hexagonal Ag1 In3 Ir2 Y3 (P-62m) was studied in r2SCAN meta-GGA, where its G-modulus equals 37.4 GPa, its elastic modulus equals 100 GPa, its Poisson's ratio (μ) equals 0.34, its theoretical density equals 9.38 g/cc, its bulk modulus under hydrostatic loading equals 102 GPa and its universal elastic anisotropy index equals 0.82.

tetragonal Hf2 Ir9 Zr1 (P4/mmm) was studied in r2SCAN meta-GGA, where its G-modulus equals 167 GPa, its elastic modulus equals 421 GPa, its Poisson's ratio (μ) equals 0.26, its theoretical density equals 19.6 g/cc, its bulk modulus under hydrostatic loading equals 297 GPa and its universal elastic anisotropy index equals 0.59.

orthorhombic O4 Se1 Si1 Sm2 (Pbcm) was studied in r2SCAN meta-GGA, where its G-modulus equals 63.0 GPa, its elastic modulus equals 160 GPa, its Poisson's ratio (μ) equals 0.27, its theoretical density equals 6.60 g/cc, its bulk modulus under hydrostatic loading equals 115 GPa and its universal elastic anisotropy index equals 0.09. Experimentally, it has a density of 6.595 g/cm³ (orthorhombic, calculated from X-ray cell).

monoclinic Al14 Si1 Ta2 Zn3 (C2/m) was studied in r2SCAN meta-GGA, where its G-modulus equals 28 GPa and its elastic modulus equals 77 GPa.

Ag5Au (P-62m) was studied in r2SCAN meta-GGA, where its G-modulus equals 29.7 GPa, its elastic modulus equals 81.9 GPa, its Poisson's ratio (μ) equals 0.38, its theoretical density equals 11.7 g/cc, its bulk modulus under hydrostatic loading equals 110 GPa and its universal elastic anisotropy index equals 0.31.

Within r2SCAN meta-GGA, rhombohedral Co3 Ir1 Zr2 (R-3m) is found to have a G-modulus of 74.3 GPa, an elastic modulus of 195 GPa, a Poisson's ratio (μ) of 0.31, a theoretical density of 10.3 g/cc, a bulk modulus under hydrostatic loading of 168 GPa and a universal elastic anisotropy index of 0.45.

Bi2MnPd3O8 (P-1) was studied in r2SCAN+U, where its G-modulus equals 54.0 GPa, its elastic modulus equals 139 GPa, its Poisson's ratio (μ) equals 0.29, its theoretical density equals 8.65 g/cc, its bulk modulus under hydrostatic loading equals 106 GPa and its universal elastic anisotropy index equals 0.97.

orthorhombic Re2 Si1 (Pbam) was studied in r2SCAN meta-GGA, where its G-modulus equals 182 GPa and its elastic modulus equals 457 GPa.